DFT results

MgPd4In [Cmmm] was studied in r2SCAN meta-GGA, where its volume-normalised absorption cross-section of a small spherical particle in water over 400–700 nm equals 26 μm²/μm³ and its volume-normalised absorption cross-section of a small spherical particle in water over 700–1350 nm equals 5.4 μm²/μm³.
Within r2SCAN meta-GGA, La₂TaIr₄Si₃ [P4̄m2, tetragonal] is found to have a volume-normalised absorption cross-section of a small spherical particle in water over 400–700 nm of 11 μm²/μm³ and a volume-normalised absorption cross-section of a small spherical particle in water over 700–1350 nm of 5.7 μm²/μm³.
Within r2SCAN meta-GGA, CaHfAu₄ [P4/mmm, tetragonal] is found to have a volume-normalised absorption cross-section of a small spherical particle in water over 400–700 nm of 18 μm²/μm³ and a volume-normalised absorption cross-section of a small spherical particle in water over 700–1350 nm of 6.0 μm²/μm³.
TmHg₃ [P6₃/mmc, hexagonal] was studied in r2SCAN meta-GGA, where its volume-normalised absorption cross-section of a small spherical particle in water over 400–700 nm equals 20 μm²/μm³ and its volume-normalised absorption cross-section of a small spherical particle in water over 700–1350 nm equals 3.0 μm²/μm³.
Within r2SCAN meta-GGA, ZrNb4Mo5 [P4/mmm] is found to have a volume-normalised absorption cross-section of a small spherical particle in water over 400–700 nm of 12 μm²/μm³ and a volume-normalised absorption cross-section of a small spherical particle in water over 700–1350 nm of 3.7 μm²/μm³.
Within r2SCAN meta-GGA, Hf₂Ni₉Ge [P4/mmm, tetragonal] is found to have a volume-normalised absorption cross-section of a small spherical particle in water over 400–700 nm of 12 μm²/μm³ and a volume-normalised absorption cross-section of a small spherical particle in water over 700–1350 nm of 2.4 μm²/μm³.
Hf2GaTe [Cmcm] was studied in r²SCAN+rVV10, where its volume-normalised absorption cross-section of a small spherical particle in water over 400–700 nm equals 14 μm²/μm³ and its volume-normalised absorption cross-section of a small spherical particle in water over 700–1350 nm equals 5.4 μm²/μm³.
Within r2SCAN meta-GGA, LiPaNi₄ [F4̄3m, cubic] is found to have a volume-normalised absorption cross-section of a small spherical particle in water over 400–700 nm of 12 μm²/μm³ and a volume-normalised absorption cross-section of a small spherical particle in water over 700–1350 nm of 3.9 μm²/μm³.
Within r2SCAN meta-GGA, LaRuH₅ [P2₁/m, monoclinic] is found to have a volume-normalised absorption cross-section of a small spherical particle in water over 400–700 nm of 10 μm²/μm³ and a volume-normalised absorption cross-section of a small spherical particle in water over 700–1350 nm of 5.7 μm²/μm³.
Ni₄RhAl₅ [P4/mmm, tetragonal] was studied in r2SCAN meta-GGA, where its volume-normalised absorption cross-section of a small spherical particle in water over 400–700 nm equals 22 μm²/μm³ and its volume-normalised absorption cross-section of a small spherical particle in water over 700–1350 nm equals 7.6 μm²/μm³.
Ca₃LaB₂₄ [Cmmm, orthorhombic] was studied in r2SCAN meta-GGA, where its volume-normalised absorption cross-section of a small spherical particle in water over 400–700 nm equals 4.4 μm²/μm³ and its volume-normalised absorption cross-section of a small spherical particle in water over 700–1350 nm equals 12 μm²/μm³.
Within r2SCAN meta-GGA, Au8Al2Si [Immm] is found to have a volume-normalised absorption cross-section of a small spherical particle in water over 400–700 nm of 17 μm²/μm³ and a volume-normalised absorption cross-section of a small spherical particle in water over 700–1350 nm of 3.6 μm²/μm³.
Dy₆FeTe₂ [P6̄2m, hexagonal] was studied in r²SCAN+rVV10, where its volume-normalised absorption cross-section of a small spherical particle in water over 400–700 nm equals 20 μm²/μm³ and its volume-normalised absorption cross-section of a small spherical particle in water over 700–1350 nm equals 6.2 μm²/μm³.
CaPdSi [Pnma, orthorhombic] was studied in r2SCAN meta-GGA, where its volume-normalised absorption cross-section of a small spherical particle in water over 400–700 nm equals 26 μm²/μm³ and its volume-normalised absorption cross-section of a small spherical particle in water over 700–1350 nm equals 6.4 μm²/μm³.
Within r2SCAN meta-GGA, ScZrFeIr [F4̄3m, cubic] is found to have a volume-normalised absorption cross-section of a small spherical particle in water over 400–700 nm of 12 μm²/μm³ and a volume-normalised absorption cross-section of a small spherical particle in water over 700–1350 nm of 5.3 μm²/μm³.
Ba₃Rh₆PtB₂ [R3̄m, rhombohedral] was studied in r2SCAN meta-GGA, where its volume-normalised absorption cross-section of a small spherical particle in water over 400–700 nm equals 19 μm²/μm³ and its volume-normalised absorption cross-section of a small spherical particle in water over 700–1350 nm equals 5.9 μm²/μm³.
Within r2SCAN meta-GGA, HfIr2 [I41/amd] is found to have a volume-normalised absorption cross-section of a small spherical particle in water over 400–700 nm of 9.4 μm²/μm³ and a volume-normalised absorption cross-section of a small spherical particle in water over 700–1350 nm of 5.7 μm²/μm³.
Within r2SCAN meta-GGA, LaY₂AlC [P4/mmm, tetragonal] is found to have a volume-normalised absorption cross-section of a small spherical particle in water over 400–700 nm of 16 μm²/μm³ and a volume-normalised absorption cross-section of a small spherical particle in water over 700–1350 nm of 4.6 μm²/μm³.
Within r2SCAN meta-GGA, Y₆Mg₂₃ [Fm3̄m, cubic] is found to have a volume-normalised absorption cross-section of a small spherical particle in water over 400–700 nm of 16 μm²/μm³ and a volume-normalised absorption cross-section of a small spherical particle in water over 700–1350 nm of 3.7 μm²/μm³.
Mg₅Pd₁₀Si₁₆ [F4̄3m, cubic] was studied in r2SCAN meta-GGA, where its volume-normalised absorption cross-section of a small spherical particle in water over 400–700 nm equals 10 μm²/μm³ and its volume-normalised absorption cross-section of a small spherical particle in water over 700–1350 nm equals 3.4 μm²/μm³.
ScMg8Au6 [R-3] was studied in r2SCAN meta-GGA, where its volume-normalised absorption cross-section of a small spherical particle in water over 400–700 nm equals 16 μm²/μm³ and its volume-normalised absorption cross-section of a small spherical particle in water over 700–1350 nm equals 5.4 μm²/μm³.
BaZn₂GaGe [I4mm, tetragonal] was studied in r2SCAN meta-GGA, where its volume-normalised absorption cross-section of a small spherical particle in water over 400–700 nm equals 12 μm²/μm³ and its volume-normalised absorption cross-section of a small spherical particle in water over 700–1350 nm equals 7.2 μm²/μm³.
Mg₆ZnGa₅ [Cmmm, orthorhombic] was studied in r2SCAN meta-GGA, where its volume-normalised absorption cross-section of a small spherical particle in water over 400–700 nm equals 8.5 μm²/μm³ and its volume-normalised absorption cross-section of a small spherical particle in water over 700–1350 nm equals 1.9 μm²/μm³.
BaAu2Al [P63/mmc] was studied in r2SCAN meta-GGA, where its volume-normalised absorption cross-section of a small spherical particle in water over 400–700 nm equals 35 μm²/μm³ and its volume-normalised absorption cross-section of a small spherical particle in water over 700–1350 nm equals 4.9 μm²/μm³.
Within r2SCAN meta-GGA, Sr₂Pt₃InSi₄ [P4̄m2, tetragonal] is found to have a volume-normalised absorption cross-section of a small spherical particle in water over 400–700 nm of 22 μm²/μm³ and a volume-normalised absorption cross-section of a small spherical particle in water over 700–1350 nm of 7.0 μm²/μm³.
La₂PdGa₃Al₄ [P4̄m2, tetragonal] was studied in r2SCAN meta-GGA, where its volume-normalised absorption cross-section of a small spherical particle in water over 400–700 nm equals 13 μm²/μm³ and its volume-normalised absorption cross-section of a small spherical particle in water over 700–1350 nm equals 3.8 μm²/μm³.
Within r²SCAN+rVV10, Sc₃SbTe₂ [Immm, orthorhombic] is found to have a volume-normalised absorption cross-section of a small spherical particle in water over 400–700 nm of 13 μm²/μm³ and a volume-normalised absorption cross-section of a small spherical particle in water over 700–1350 nm of 15 μm²/μm³.
Within r2SCAN meta-GGA, Pt₂ZrAl [Pnma, orthorhombic] is found to have a volume-normalised absorption cross-section of a small spherical particle in water over 400–700 nm of 12 μm²/μm³ and a volume-normalised absorption cross-section of a small spherical particle in water over 700–1350 nm of 4.4 μm²/μm³.
SrCaMg₂Si₂ [P3̄m1, trigonal] was studied in r2SCAN meta-GGA, where its volume-normalised absorption cross-section of a small spherical particle in water over 400–700 nm equals 13 μm²/μm³ and its volume-normalised absorption cross-section of a small spherical particle in water over 700–1350 nm equals 1.4 μm²/μm³.
Within r2SCAN meta-GGA, Sr2Pt3CuGe4 [P-4m2] is found to have a volume-normalised absorption cross-section of a small spherical particle in water over 400–700 nm of 29 μm²/μm³ and a volume-normalised absorption cross-section of a small spherical particle in water over 700–1350 nm of 5.6 μm²/μm³.
SrSc₂In₉ [P4/mmm, tetragonal] was studied in r2SCAN meta-GGA, where its volume-normalised absorption cross-section of a small spherical particle in water over 400–700 nm equals 14 μm²/μm³ and its volume-normalised absorption cross-section of a small spherical particle in water over 700–1350 nm equals 2.9 μm²/μm³.
Within r2SCAN meta-GGA, YNi2As2 [P4/nmm] is found to have a volume-normalised absorption cross-section of a small spherical particle in water over 400–700 nm of 17 μm²/μm³ and a volume-normalised absorption cross-section of a small spherical particle in water over 700–1350 nm of 7.1 μm²/μm³.